Formula  Symmetry  Theory  Remark  Result
TiCoRuAl intermetallic  F-43m  r2SCAN + spin-orbit coupling  The undoped crystal's own electrons and holes change the coefficient by 10 μV/K or more up to 10¹⁹ per cm³ at 300 K, up to 10²⁰ at 600 K and up to 10²⁰ at 900 K, and the second set's often at heavier doping and lower temperature too. Those values hang on the gap, and on giving electrons and holes the same relaxation time. HSE06 gives these bands a gap of 0.80 eV  intrinsic electron or hole concentration at 300 K 3.3e+18 cm⁻³; intrinsic electron or hole concentration at 600 K 3.6e+19 cm⁻³; intrinsic electron or hole concentration at 900 K 1.1e+20 cm⁻³
Ag5(PO4)Se  P4/nmm  HSE06 + spin-orbit coupling  -  intrinsic electron or hole concentration at 900 K 1.7e+16 cm⁻³